First-principles data

Q: What does PW91 give for AuCdIn<sub>8</sub> (space group No. 21)?
A: The cell volume is 540.7 Å³ and the number of formula units Z is 2.

Task: estimate the hybrid DFT (HSE06) result for CaCuO2 (space group P4/mmm).
Answer: volume of the conventional unit cell (Z = 1) 47.00 Å³

Task: estimate the DFT (r2SCAN) result for SrCaCu<sub>4</sub> (space group No. 44).
Answer: cell volume V (12 atoms) 232.9 Å³

Task: estimate the SevenNet-l3i5 (machine-learned potential) result for FeCoB<sub>2</sub> (space group No. 11).
Answer: unit cell volume (8 atoms) 63.08 Å³

Task: estimate the DFT (PBEsol) result for SnPbGe<sub>5</sub>Se<sub>5</sub>Te<sub>2</sub> (space group No. 44).
Answer: cell volume V (28 atoms) 697.2 Å³

Q: What does Stillinger-Weber (force field) give for Cd<sub>3</sub>Zn<sub>2</sub>Se<sub>2</sub>Te<sub>3</sub> (space group No. 44)?
A: The unit cell volume (20 atoms) is 581.9 Å³ and the volume per atom is 29.09 Å³.

Q: What does r2SCAN+rVV10 give for AgCdCl<sub>3</sub> (space group No. 12)?
A: The unit cell volume is 478.4 Å³ and the number of formula units Z is 4.

Q: What does DFT (PBEsol) give for GeSi<sub>11</sub> (space group No. 8)?
A: The unit cell volume is 485.7 Å³ and the number of formula units Z is 2.

Q: What does GFN1-xTB (tight binding) give for Ge7Si (space group P-4m2)?
A: The volume of the unit cell (8 atoms) is 192.4 Å³.

Task: estimate the DFT (PBE) result for wurtzite AlAs.
Answer: cell volume (Z = 2) 94.34 Å³

Q: What does PET-OMat-S (machine-learned potential) give for Nb<sub>5</sub>Mn (space group No. 65)?
A: The conventional cell volume (Z = 2) is 205.2 Å³ and the volume per atom is 17.10 Å³.

Task: estimate the SevenNet-0 (machine-learned potential) result for Zn<sub>6</sub>Se<sub>5</sub>Te (space group No. 156).
Answer: volume of the unit cell 295.4 Å³ and number of atoms in the cell 12

Q: What does MEAM (force field) give for dhcp Al (space group No. 194)?
A: The conventional cell volume (4 atoms) is 66.40 Å³.

Task: estimate the AM05 result for SnCSi (space group No. 164).
Answer: unit cell volume (6 atoms) 103.9 Å³

Task: estimate the r2SCAN+rVV10 result for Sn<sub>5</sub>Te<sub>4</sub> (space group No. 164).
Answer: cell volume (Z = 1) 277.1 Å³

Task: estimate the DFT (r2SCAN) result for AlF<sub>3</sub> (space group No. 146).
Answer: cell volume V (hexagonal axes, Z = 12) 725.8 Å³ and volume per atom 15.12 Å³